r2SCAN meta-GGA predicts that hexagonal Lu6FeSb2 (P-62m) has a stiffness matrix element C11 of 125 GPa, a stiffness matrix element C12 of 45.2 GPa, a stiffness matrix element C13 of 46.4 GPa, a stiffness matrix element C33 of 101 GPa and a stiffness matrix element C44 of 57.4 GPa.